Calculated properties

Calculations on the (010) facet of Be11Al2Si11P24 [P1] with DFT (r2SCAN) (remark: may be polar) yield a surface formation energy of 1.4 J/m².

With SOGGA11, we obtain for ErPtP [F-43m] a lowest zone-centre optic mode frequency (negative when imaginary) of 115.7 cm^-1.

With DFT (r2SCAN), we obtain for AgAuF [P3m1] an average Bader volume per Ag atom of 15.1 Å³, an average Bader volume per Au atom of 18.5 Å³ and an average Bader volume per F atom of 11.2 Å³.

With r2SCAN+U+rVV10, we obtain for CrI2·2H2O [C2/m] an opposite-spin valence band edge below the VBM of 1.62 eV and a spin splitting between the conduction band edges of 1.79 eV.